crystal, space group, theory, remark, magnetic moment per formula unit [μB]
tetragonal Ni3Pt4Ir, "I4/mmm, No. 139", LDA, -, 1.44
rhombohedral Mo2WC2O2, "R-3m, No. 166", r²SCAN, -, 0.00
LuBiRu2O7, Imma, r²SCAN, -, 0.00
orthorhombic Rh2CoLuB2, "Cmmm, No. 65", r²SCAN+rVV10, -, 0.00
trigonal FeMn2, "P-3m1, No. 164", r²SCAN, -, 0.85
rhombohedral TmKO2, "R-3m, No. 166", r²SCAN, 4f moments left out, 0.00
tetragonal Ni2CeGe2, "I4/mmm, No. 139", r²SCAN, -, 0.00
orthorhombic Au3Pt2Fe4, "Imm2, No. 44", r²SCAN, another spin order may be lower, 13.20